Computed values

At the HSE06 + SOC level, valence-band holes in Tl4O3 (thallium oxide) (space group P21/m) shows a max. power factor/τ (T = 300 K) of 12 ×10¹⁰ W/(m K² s), a max. power factor/τ (T = 600 K) of 30 ×10¹⁰ W/(m K² s) and a max. power factor/τ (T = 900 K) of 41 ×10¹⁰ W/(m K² s).
According to r2SCAN + SOC, holes in MgBeTe2 (space group I-42d) has a max. power factor/τ (T = 300 K) of 6.7 ×10¹⁰ W/(m K² s), a max. power factor/τ (T = 600 K) of 20 ×10¹⁰ W/(m K² s) and a max. power factor/τ (T = 900 K) of 35 ×10¹⁰ W/(m K² s).
At the HSE06 + SOC level, holes in Ba2SrSnS4 (space group Imma) shows a max. power factor/τ (T = 300 K) of 25 ×10¹⁰ W/(m K² s), a max. power factor/τ (T = 600 K) of 45 ×10¹⁰ W/(m K² s) and a max. power factor/τ (T = 900 K) of 48 ×10¹⁰ W/(m K² s).
At the HSE06 + SOC level, valence-band holes in CuNb13O33 (copper niobium oxide) (space group C2/m) (remark: The holes are so heavy that they may hop rather than move in bands, which the calculation assumes) shows a max. power factor/τ (T = 300 K) of 2.8 ×10¹⁰ W/(m K² s), a max. power factor/τ (T = 600 K) of 3.6 ×10¹⁰ W/(m K² s) and a max. power factor/τ (T = 900 K) of 3.8 ×10¹⁰ W/(m K² s).